NbMoW₂ (P4/mmm, tetragonal) by RPA@r²SCAN -> mixing enthalpy with respect to P4/mmm NbW₃ and P4/mmm NbMo₃ 19.71 meV atom⁻¹